First-principles data

monoclinic Cu3Ag2Co2 (C2/m, #12), (001)-oriented surface, slab thickness = 11.8 Å by PBEsol+DMFT => electronic heat capacity coefficient γ 144.55 mJ/(mol K²)
tetragonal Ga2NiRhSr (I-4m2, #119), (100)-oriented surface, slab thickness = 8.2 Å by PBEsol+DMFT => electronic heat capacity coefficient γ 7.730 mJ/(mol K²)
Ti3Al (Fmmm) by PBEsol+DMFT => electronic heat capacity coefficient γ 12.452 mJ/(mol K²)
Mn2GaSi (P4/mmm), on the lattice of Mn2AlSi by PBEsol+DMFT => electronic heat capacity coefficient γ 27.044 mJ/(mol K²)
hexagonal Mo4GeC2As (P-6m2, #187) by PBEsol+DMFT => electronic heat capacity coefficient γ 11.792 mJ/(mol K²)
IrPd8 (I4/mmm) by PBEsol+DMFT => electronic heat capacity coefficient γ 41.013 mJ/(mol K²)
tetragonal GaFe2Ti (P4/mmm, #123) by PBEsol+DMFT => electronic heat capacity coefficient γ 21.368 mJ/(mol K²)
monoclinic TiZrTe4 (P2/m, #10), uniaxial [001] strain of -2% by PBEsol+DMFT => electronic heat capacity coefficient γ 5.562 mJ/(mol K²)